We ran r²SCAN+rVV10 on amorphous Al50Ge50 oxide (remark: a learned potential made the glass) and found that its Cahill-Pohl minimum thermal conductivity at room temperature is 1.1 W/m-K, its Cahill minimum lattice thermal conductivity κ_min at high temperature is 1.2 W/m-K, its vL is 5.53 km s⁻¹ and its shear-wave velocity VS is 3.14 km s⁻¹.